Mo2AsB [P-6m2]; r2SCAN; unit cell volume 54.09 Å³; number of formula units Z 1